With r²SCAN+U+rVV10 shifted to the HSE06 gap, we obtain for trigonal potassium zinc chromium chloride (KZnCrCl6) (space group No. 163) a direct absorption edge (α = 1 μm⁻¹) of 4.21 eV, a theoretical absorption onset energy minus bandgap of 0.00 eV, a direct absorption edge (α = 10 μm⁻¹) of 4.33 eV, an α_direct at λ = 589 nm of 0.00 per μm and an ideal PCE at 0.5 μm absorber thickness (direct transitions only) of 0.0 %.
With r²SCAN+rVV10 shifted to the HSE06 gap, we obtain for ScAlCl6 (space group C2) a direct absorption edge (α = 1 μm⁻¹) of 5.35 eV, a theoretical absorption onset energy minus bandgap of 0.14 eV, a direct absorption edge (α = 10 μm⁻¹) of 5.47 eV, an α_direct at λ = 589 nm of 0.00 per μm and an ideal PCE at 0.5 μm absorber thickness (direct transitions only) of 0.0 %.
Calculations on orthorhombic C5H3ClCuN2O2 (space group No. 57) with r²SCAN+rVV10 shifted to the HSE06 gap yield a direct absorption edge (α = 1 μm⁻¹) of 3.07 eV, a theoretical absorption onset energy minus bandgap of 0.13 eV, a direct absorption edge (α = 10 μm⁻¹) of 4.06 eV, an α_direct at λ = 589 nm of 0.00 per μm and an ideal PCE at 0.5 μm absorber thickness (direct transitions only) of 3.7 %.
With r²SCAN+rVV10 shifted to the HSE06 gap, we obtain for monoclinic rubidium barium uranium sulfide (Rb3Ba2US6) (space group No. 12) a direct absorption edge (α = 1 μm⁻¹) of 3.33 eV, a theoretical absorption onset energy minus bandgap of 0.61 eV, a direct absorption edge (α = 10 μm⁻¹) of 3.72 eV, an α_direct at λ = 589 nm of 0.00 per μm and an ideal PCE at 0.5 μm absorber thickness (direct transitions only) of 2.2 %.
Calculations on triclinic C6H20CuMnO16 (space group No. 2) with r²SCAN+U+rVV10 shifted to the HSE06 gap yield a direct absorption edge (α = 1 μm⁻¹) of 4.14 eV, a theoretical absorption onset energy minus bandgap of 0.41 eV, a direct absorption edge (α = 10 μm⁻¹) of 5.70 eV, an α_direct at λ = 589 nm of 0.00 per μm and an ideal PCE at 0.5 μm absorber thickness (direct transitions only) of 0.1 %.
Calculations on NaCeP2O7 (space group Pnma) with r²SCAN+U shifted to the HSE06 gap yield a direct absorption edge (α = 1 μm⁻¹) of 6.76 eV, a theoretical absorption onset energy minus bandgap of 2.04 eV, a direct absorption edge (α = 10 μm⁻¹) of 8.24 eV, an α_direct at λ = 589 nm of 0.00 per μm and an ideal PCE at 0.5 μm absorber thickness (direct transitions only) of 0.0 %.
Calculations on orthorhombic rubidium lutetium nickel oxide (RbLuNiO3) (space group No. 63) with r²SCAN+U shifted to the HSE06 gap yield a direct absorption edge (α = 1 μm⁻¹) of 3.55 eV, a theoretical absorption onset energy minus bandgap of 0.09 eV, a direct absorption edge (α = 10 μm⁻¹) of 5.02 eV, an α_direct at λ = 589 nm of 0.00 per μm and an ideal PCE at 0.5 μm absorber thickness (direct transitions only) of 1.0 %.
With r²SCAN+rVV10 shifted to the HSE06 gap, we obtain for tetragonal PtCs2BrCl5 (space group No. 107) a direct absorption edge (α = 1 μm⁻¹) of 3.45 eV, a theoretical absorption onset energy minus bandgap of 0.55 eV, a direct absorption edge (α = 10 μm⁻¹) of 3.81 eV, an α_direct at λ = 589 nm of 0.00 per μm and an ideal PCE at 0.5 μm absorber thickness (direct transitions only) of 1.7 %.
With r²SCAN+U shifted to the HSE06 gap, we obtain for orthorhombic magnesium iron chromium oxide (Mg30FeCrO32) (space group No. 47) a direct absorption edge (α = 1 μm⁻¹) of 3.63 eV, a theoretical absorption onset energy minus bandgap of 0.83 eV, a direct absorption edge (α = 10 μm⁻¹) of 7.05 eV, an α_direct at λ = 589 nm of 0.00 per μm and an ideal PCE at 0.5 μm absorber thickness (direct transitions only) of 0.9 %.
Calculations on C12H18Br2 (space group P21/c) with r²SCAN+rVV10 shifted to the HSE06 gap yield a direct absorption edge (α = 1 μm⁻¹) of 5.71 eV, a theoretical absorption onset energy minus bandgap of 0.04 eV, a direct absorption edge (α = 10 μm⁻¹) of 6.14 eV, an α_direct at λ = 589 nm of 0.00 per μm and an ideal PCE at 0.5 μm absorber thickness (direct transitions only) of 0.0 %.
With r²SCAN shifted to the HSE06 gap, we obtain for monoclinic rubidium lithium hafnium oxide (Rb2Li2HfO4) (space group No. 12) a direct absorption edge (α = 1 μm⁻¹) of 5.67 eV, a theoretical absorption onset energy minus bandgap of 0.29 eV, a direct absorption edge (α = 10 μm⁻¹) of 6.52 eV, an α_direct at λ = 589 nm of 0.00 per μm and an ideal PCE at 0.5 μm absorber thickness (direct transitions only) of 0.0 %.
Calculations on monoclinic C14H8Cu2N14 (space group No. 14) with r²SCAN+rVV10 shifted to the HSE06 gap yield a direct absorption edge (α = 1 μm⁻¹) of 3.52 eV, a theoretical absorption onset energy minus bandgap of 0.02 eV, a direct absorption edge (α = 10 μm⁻¹) of 3.85 eV, an α_direct at λ = 589 nm of 0.00 per μm and an ideal PCE at 0.5 μm absorber thickness (direct transitions only) of 1.1 %.
With r²SCAN shifted to the HSE06 gap, we obtain for monoclinic potassium lithium zirconium oxide (K2Li2ZrO4) (space group No. 12) a direct absorption edge (α = 1 μm⁻¹) of 5.58 eV, a theoretical absorption onset energy minus bandgap of 0.25 eV, a direct absorption edge (α = 10 μm⁻¹) of 6.26 eV, an α_direct at λ = 589 nm of 0.00 per μm and an ideal PCE at 0.5 μm absorber thickness (direct transitions only) of 0.0 %.
With r²SCAN+rVV10 shifted to the HSE06 gap, we obtain for CsSmS2 (space group R-3m) (remark: 4f levels left out) a direct absorption edge (α = 1 μm⁻¹) of 3.49 eV, a theoretical absorption onset energy minus bandgap of 0.50 eV, a direct absorption edge (α = 10 μm⁻¹) of 3.64 eV, an α_direct at λ = 589 nm of 0.00 per μm and an ideal PCE at 0.5 μm absorber thickness (direct transitions only) of 1.1 %.
Calculations on orthorhombic niobium oxide trifluoride (space group No. 39) with r²SCAN+rVV10 shifted to the HSE06 gap yield a direct absorption edge (α = 1 μm⁻¹) of 4.40 eV, a theoretical absorption onset energy minus bandgap of 0.03 eV, a direct absorption edge (α = 10 μm⁻¹) of 4.43 eV, an α_direct at λ = 589 nm of 0.00 per μm and an ideal PCE at 0.5 μm absorber thickness (direct transitions only) of 0.0 %.
Calculations on orthorhombic lanthanum copper oxide (La2Cu2O5) (space group No. 55) with r²SCAN shifted to the HSE06 gap yield a direct absorption edge (α = 1 μm⁻¹) of 3.27 eV, a theoretical absorption onset energy minus bandgap of 0.19 eV, a direct absorption edge (α = 10 μm⁻¹) of 3.37 eV, an α_direct at λ = 589 nm of 0.00 per μm and an ideal PCE at 0.5 μm absorber thickness (direct transitions only) of 2.3 %.
Calculations on Ra2OCl2 (space group Ibam) with r²SCAN+rVV10 shifted to the HSE06 gap yield a direct absorption edge (α = 1 μm⁻¹) of 4.49 eV, a theoretical absorption onset energy minus bandgap of 0.23 eV, a direct absorption edge (α = 10 μm⁻¹) of 5.92 eV, an α_direct at λ = 589 nm of 0.00 per μm and an ideal PCE at 0.5 μm absorber thickness (direct transitions only) of 0.0 %.
Calculations on BaSnPoO6 (space group P312) with r²SCAN shifted to the HSE06 gap yield a direct absorption edge (α = 1 μm⁻¹) of 3.58 eV, a theoretical absorption onset energy minus bandgap of 0.46 eV, a direct absorption edge (α = 10 μm⁻¹) of 3.84 eV, an α_direct at λ = 589 nm of 0.00 per μm and an ideal PCE at 0.5 μm absorber thickness (direct transitions only) of 1.3 %.
With r²SCAN shifted to the HSE06 gap, we obtain for orthorhombic trilithium niobate (space group No. 31) a direct absorption edge (α = 1 μm⁻¹) of 7.12 eV, a theoretical absorption onset energy minus bandgap of 0.17 eV, a direct absorption edge (α = 10 μm⁻¹) of 7.15 eV, an α_direct at λ = 589 nm of 0.00 per μm and an ideal PCE at 0.5 μm absorber thickness (direct transitions only) of 0.0 %.
Calculations on DyErAg2O4 (space group P-3m1) with r²SCAN shifted to the HSE06 gap (remark: 4f levels left out) yield a direct absorption edge (α = 1 μm⁻¹) of 4.67 eV, a theoretical absorption onset energy minus bandgap of 0.94 eV, a direct absorption edge (α = 10 μm⁻¹) of 4.74 eV, an α_direct at λ = 589 nm of 0.00 per μm and an ideal PCE at 0.5 μm absorber thickness (direct transitions only) of 0.0 %.
With r²SCAN+rVV10 shifted to the HSE06 gap, we obtain for monoclinic cupric selenite (space group No. 12) a direct absorption edge (α = 1 μm⁻¹) of 3.14 eV, a theoretical absorption onset energy minus bandgap of 0.02 eV, a direct absorption edge (α = 10 μm⁻¹) of 3.18 eV, an α_direct at λ = 589 nm of 0.00 per μm and an ideal PCE at 0.5 μm absorber thickness (direct transitions only) of 3.1 %.
Calculations on monoclinic CeO5Se (space group No. 15) with r²SCAN shifted to the HSE06 gap yield a direct absorption edge (α = 1 μm⁻¹) of 4.40 eV, a theoretical absorption onset energy minus bandgap of 0.62 eV, a direct absorption edge (α = 10 μm⁻¹) of 4.65 eV, an α_direct at λ = 589 nm of 0.00 per μm and an ideal PCE at 0.5 μm absorber thickness (direct transitions only) of 0.0 %.
With r²SCAN shifted to the HSE06 gap+SOC, we obtain for Cs2H2Po (space group C2/c) a direct absorption edge (α = 1 μm⁻¹) of 2.97 eV, a theoretical absorption onset energy minus bandgap of 0.27 eV, a direct absorption edge (α = 10 μm⁻¹) of 3.15 eV, an α_direct at λ = 589 nm of 0.00 per μm and an ideal PCE at 0.5 μm absorber thickness (direct transitions only) of 4.4 %.
Calculations on RbBaSiO3(OH) (space group P21) with r²SCAN shifted to the HSE06 gap yield a direct absorption edge (α = 1 μm⁻¹) of 6.43 eV, a theoretical absorption onset energy minus bandgap of 0.87 eV, a direct absorption edge (α = 10 μm⁻¹) of 7.07 eV, an α_direct at λ = 589 nm of 0.00 per μm and an ideal PCE at 0.5 μm absorber thickness (direct transitions only) of 0.0 %.